Within r²SCAN, BaAgAu4Sn2 (R-3m) is found to have a real relative permittivity (n² − k²) at 633 nm of -7.3 and an ε″(633 nm) of 18.

BiCoS (No. 31) (biaxially strained by +0.75% in the (010) plane) was studied in r²SCAN, where its minimum optical phonon frequency ω_min at the Γ point (imaginary modes negative) equals 84.87 cm⁻¹.

Within r²SCAN, Sc2Ir3Ga9 (Cmcm) is found to have a formation energy of -0.66 eV per atom.

Within r²SCAN, Rb2Zn(SeO4)2·6H2O (No. 14) is found to have a B0 of 26 GPa.

Within r2SCAN with HSE06 band edges, Cl on S's site in Sc2S3 (C2/m) (site 4i at 0.26 0 0.76, in the growth that favours it most) is found to have an energy of formation for net charge +1 with the electron chemical potential at the VBM of -1.43 eV and an energy of formation for net charge 0 with the electron chemical potential at the VBM of 0.47 eV.

Ba2CrO4 (No. 62) was studied in r2SCAN+U, where its mean atoms-in-molecules (AIM) basin volume for Ba equals 23.8 Å³, its mean atoms-in-molecules (AIM) basin volume for Cr equals 8.2 Å³ and its mean atoms-in-molecules (AIM) basin volume for O equals 15.7 Å³.

S5TeZn6 (No. 8) (ε_[010] = +2%, uniaxial) was studied in Stillinger-Weber (force field), where its volume equals 21.5 Å³ per atom.

Ca3In2Sn (No. 65) was studied in r²SCAN, where its ωp equals 4.19 eV, its r.m.s. Fermi speed equals 8.64 ×10⁵ m/s, its product of resistivity and mean free path equals 25.7 ×10⁻¹⁶ Ω m², its minimum plasma frequency equals 3.01 eV, its max. plasma freq. equals 5.61 eV and its product of resistivity and electron mean free path along the most favourable axis equals 15.4 ×10⁻¹⁶ Ω m².

Mg2AgAu5 (I4/mmm) was studied in r²SCAN, where its electric field gradient Vzz at Mg equals 0.23 ×10²¹ V/m², its asymmetry parameter η of the Mg EFG tensor equals 0.30, its magnitude of e²qQ/h at the Mg site equals 1.11 MHz, its maximum magnesium nuclear quadrupole resonance (NQR) frequency equals 0.327 MHz, its electric field gradient Vzz at Ag equals -3.98 ×10²¹ V/m² and its asymmetry parameter η of the Ag EFG tensor equals 0.00.

Within HSE06, Sr2TiAlO6 (Fm-3m) (on the lattice of Sr2ZrAlO6) is found to have a calculated Eg of 0.00 eV.

Within r²SCAN, Sn4O5 (I4/m) (remark: without LO-TO splitting) is found to have an ω_max(Γ) of 424 cm⁻¹.

Mg2ZnBN3 (P63/mmc) was studied in HSE06 with spin-orbit coupling where it matters, at 300 K, where its hole density-of-states effective mass (HSE06) equals 1.95 m₀.